Computed values

Task: estimate the r2SCAN with HSE06 band edges result for an O interstitial (O_i) in orthorhombic yttrium orthovanadate (YVO4) [#63] (in the growth that favours it most).
Answer: defect formation energy with EF halfway between the VBM and CBM 2.28 eV